{"compound": "Tl3NbSe3S", "space_group": "#160", "method": "r²SCAN+rVV10", "in-plane (ab) electron effective mass [m_e]": 1.1, "effective mass of electrons along the crystallographic c axis [m_e]": 2.4}
{"compound": "Cu2MgSiSe2S2", "space_group": "#5", "method": "r²SCAN", "effective mass of electrons along the crystallographic b axis [m_e]": 0.22, "electron mass 19° off the c-axis [m_e]": 0.23, "me* (19° from a*) [m_e]": 0.25}